Simulation summary

Within r2SCAN+rVV10, CrTeS in P3m1 is found to have an ε$_{1}$ at 633 nm of 3.9 and an Im(ε) at 633 nm of 11.